Computed values

crystal & symmetry & method & result & experimental value \\
\hline
Li3Co3FeO8 & C2/m & r²SCAN+U & energy above hull 65 meV/atom; density 4.93 g/cm³ & - \\
dizinc titanate & C2 & r2SCAN & energy above hull 17 meV/atom; cohesive energy 5.07 eV/atom; density 5.34 g/cm³ & Zn2TiO4 (spinel, Fd-3m): density = 5.12 g/cm³ \\